Calculations on Y5Zn2Bi (space group I4/mcm) with r²SCAN yield an energy above hull of 0.0 meV/atom, a cohesive energy of 3.74 eV/atom, a states at Fermi level of 0.63 per eV per atom, an unenhanced Sommerfeld coefficient of 11.92 mJ/(mol K²), a density of 6.06 g/cm³ and a formation energy with spin-orbit coupling of -0.496 eV/atom. Calculations on orthorhombic MgMnSn (space group Pnma) with r²SCAN yield an energy above hull of 49 meV/atom, a cohesive energy of 2.85 eV/atom, a states at Fermi level of 0.06 per eV per atom, an unenhanced Sommerfeld coefficient of 0.45 mJ/(mol K²), a density of 5.14 g/cm³ and a formation energy with spin-orbit coupling of -0.118 eV/atom. With r²SCAN, we obtain for TlMnVSe3 (space group Cmcm) an energy above hull of 57 meV/atom, a cohesive energy of 3.73 eV/atom, a states at Fermi level of 0.22 per eV per atom, an unenhanced Sommerfeld coefficient of 3.06 mJ/(mol K²), a density of 6.45 g/cm³ and a formation energy with spin-orbit coupling of -0.778 eV/atom. With r²SCAN, we obtain for CuAuGa4 (space group P4/mmm) an energy above hull of 2 meV/atom, a cohesive energy of 3.27 eV/atom, a states at Fermi level of 0.29 per eV per atom, an unenhanced Sommerfeld coefficient of 4.08 mJ/(mol K²), a density of 8.63 g/cm³ and a formation energy with spin-orbit coupling of -0.173 eV/atom.